Calculated properties

| Compound | Symmetry | Method | Remark | Result |
|---|---|---|---|---|
| orthorhombic YGe(111)/InSe(0001) (P6_3/mmc) stack | - | r2SCAN+rVV10 with HSE06 band edges | this method failed a lab check: a barrier's change between two metals on one substrate | electron barrier height -0.31 eV; hole barrier height 1.43 eV |
| 2H-Te2V | - | rVV10 | - | lowest zone-centre optic mode frequency (negative when imaginary) 21.21 cm^-1 |
| rhombohedral BiI6In2Li | R3 | HISS | - | bulk modulus B0 9 GPa |
| La4ScAg | P4/mmm | DFT-r2SCAN | - | ħω_p 3.17 eV; root-mean-square Fermi velocity 3.74 ×10⁵ m/s; resistivity–mean free path product (ρλ) 19.1 ×10⁻¹⁶ Ω m²; plasma frequency along the direction where it is lowest 2.02 eV; ħω_p (max) 3.61 eV; product of resistivity and electron mean free path along the most favourable axis 14.9 ×10⁻¹⁶ Ω m² |